First-principles data

yttrium copper silicide YCu4Si3 (P4/mmm), spin-orbit: if heavy | phonons alone in r2SCAN, at 300 K | phonon-limited electrical resistivity at 300 K (r2SCAN, including any spin-orbit correction) 8.97 μΩ·cm | r2SCAN electron mean free path at 300 K, including any spin-orbit correction 14.3 nm
yttrium bismuth telluride Y2Bi2Te (P4/nmm), spin-orbit: if heavy | the Boltzmann equation for a metal (on r2SCAN's electron-phonon coupling, with PBEsol's spin-orbit correction) | phonon-limited electrical resistivity at 300 K (r2SCAN, including any spin-orbit correction) 35.91 μΩ·cm | ρph(300 K) along the best-conducting direction (r2SCAN, SOC-corrected where applicable) 24.45 μΩ·cm | r2SCAN electrical resistivity anisotropy ratio (max/min, including any SOC correction) 23.33 | r2SCAN electron mean free path at 300 K, including any spin-orbit correction 11.0 nm | electron transport relaxation time τtr at 300 K (Drude model, r2SCAN, incl. any SOC correction) 12.1 fs | r2SCAN resistivity of a square wire of width 8 nm at 300 K, including any spin-orbit correction 59.3 μΩ·cm